## hexagonal Mn3Ga
r²SCAN, by a search for non-collinear orders results
total magnetic moment allowing for noncollinear order: 0.00 μB per formula unit